Calculated properties

HfTi3N (hafnium titanium nitride) (Pmn2_1); the RPA on formation and cohesion (on r2SCAN's orbitals) (remark: from hcp Ti); ΔEf^RPA -0.759 eV per atom
calcium scandate (Fd-3m); the RPA on formation and cohesion (on r2SCAN's orbitals); ΔEf^RPA -3.68 eV per atom; cohesive energy in the random-phase approximation 6.43 eV per atom